hexagonal Ca₃AuGa₃Sn₂ [P6̄2m, No. 189]; DFT (r2SCAN); E_hull 64 meV per atom; energy of cohesion 3.35 eV per atom; D(EF) 0.19 per eV per atom; band value of the electronic specific heat coefficient 4.05 mJ/(mol K²); theoretical density 6.07 g/cm³; DFT+SOC formation energy -0.609 eV per atom
orthorhombic Fe₅Ga₃Si₂ [Cmcm, No. 63]; DFT (r2SCAN); E_hull 54 meV per atom; energy of cohesion 4.25 eV per atom; D(EF) 0.43 per eV per atom; band value of the electronic specific heat coefficient 10.0 mJ/(mol K²); theoretical density 6.87 g/cm³
rhombohedral Cs₂SrZn₃F₁₂ [R3̄m, No. 166]; DFT (r2SCAN); E_hull 25 meV per atom; energy of cohesion 3.72 eV per atom; D(EF) 0.25 per eV per atom; band value of the electronic specific heat coefficient 10.6 mJ/(mol K²); theoretical density 4.44 g/cm³
monoclinic Y₃Ni₃Ge [C2/m, No. 12]; DFT (r2SCAN); E_hull 73 meV per atom; energy of cohesion 4.83 eV per atom; D(EF) 0.68 per eV per atom; band value of the electronic specific heat coefficient 11.20 mJ/(mol K²); theoretical density 6.35 g/cm³
tetragonal SrPt₂Zn₂ [I4/mmm, No. 139]; DFT (r2SCAN); E_hull 14 meV per atom; energy of cohesion 3.97 eV per atom; D(EF) 0.32 per eV per atom; band value of the electronic specific heat coefficient 3.80 mJ/(mol K²); theoretical density 10.25 g/cm³; DFT+SOC formation energy -0.713 eV per atom
monoclinic Ba₆Bi₂PS [P2₁/c, No. 14]; r2SCAN+rVV10; E_hull 61 meV per atom; energy of cohesion 3.88 eV per atom; D(EF) 0.39 per eV per atom; band value of the electronic specific heat coefficient 9.3 mJ/(mol K²); theoretical density 5.16 g/cm³; DFT+SOC formation energy -1.370 eV per atom
tetragonal LaCrGa₅ [P4/mmm, No. 123]; DFT (r2SCAN); E_hull 132 meV per atom; energy of cohesion 3.39 eV per atom; D(EF) 0.33 per eV per atom; band value of the electronic specific heat coefficient 5.46 mJ/(mol K²); theoretical density 6.37 g/cm³
Mg2Pd8Zn [P4/mmm]; DFT (r2SCAN); E_hull 92 meV per atom; energy of cohesion 3.81 eV per atom; D(EF) 0.80 per eV per atom; band value of the electronic specific heat coefficient 20.8 mJ/(mol K²); theoretical density 9.39 g/cm³
tetragonal Ba₂RhPd₃Sb₄ [P4̄m2, No. 115]; DFT (r2SCAN); E_hull 23 meV per atom; energy of cohesion 4.03 eV per atom; D(EF) 0.56 per eV per atom; band value of the electronic specific heat coefficient 13.1 mJ/(mol K²); theoretical density 8.08 g/cm³; DFT+SOC formation energy -0.827 eV per atom
Ti4VPd3 [P4/mmm]; DFT (r2SCAN); E_hull 44 meV per atom; energy of cohesion 4.87 eV per atom; D(EF) 0.92 per eV per atom; band value of the electronic specific heat coefficient 17.28 mJ/(mol K²); theoretical density 7.55 g/cm³
β-MoGe₂; DFT (r2SCAN); E_hull 47 meV per atom; energy of cohesion 4.56 eV per atom; D(EF) 0.12 per eV per atom; band value of the electronic specific heat coefficient 0.81 mJ/(mol K²); theoretical density 8.88 g/cm³ [measured: density 8.91 g/cm³ (β, MoSi2 type, X-ray)]
orthorhombic ScIrZn₂ [Pmmn, No. 59]; DFT (r2SCAN); E_hull 77 meV per atom; energy of cohesion 4.12 eV per atom; D(EF) 0.44 per eV per atom; band value of the electronic specific heat coefficient 4.12 mJ/(mol K²); theoretical density 10.02 g/cm³; DFT+SOC formation energy -0.584 eV per atom
orthorhombic Ca₄RhSn₈ [Pmm2, No. 25]; DFT (r2SCAN); E_hull 104 meV per atom; energy of cohesion 3.56 eV per atom; D(EF) 0.50 per eV per atom; band value of the electronic specific heat coefficient 15.3 mJ/(mol K²); theoretical density 5.81 g/cm³; DFT+SOC formation energy -0.490 eV per atom
orthorhombic Y₂Co₂Al [Immm, No. 71]; DFT (r2SCAN); E_hull 8 meV per atom; energy of cohesion 4.53 eV per atom; D(EF) 0.42 per eV per atom; band value of the electronic specific heat coefficient 4.95 mJ/(mol K²); theoretical density 5.60 g/cm³
B32 LiGa; DFT (r2SCAN); E_hull 11 meV per atom; energy of cohesion 2.57 eV per atom; D(EF) 0.08 per eV per atom; band value of the electronic specific heat coefficient 0.40 mJ/(mol K²); theoretical density 4.33 g/cm³
monoclinic CrHfTe₄ [P2/m, No. 10]; r2SCAN+rVV10; E_hull 31 meV per atom; energy of cohesion 4.06 eV per atom; D(EF) 0.36 per eV per atom; band value of the electronic specific heat coefficient 5.04 mJ/(mol K²); theoretical density 7.20 g/cm³; DFT+SOC formation energy -0.658 eV per atom